Computed values

Formula	Space group	Theory	Result
Mn3Ge	Pmmn	r²SCAN	mean Mn Bader volume 12.3 Å3; mean Ge Bader volume 17.6 Å3
perovskite potassium magnesium fluoride	Pm-3m, cubic	r²SCAN	mean K Bader volume 16.9 Å3; mean Mg Bader volume 4.4 Å3; mean F Bader volume 13.9 Å3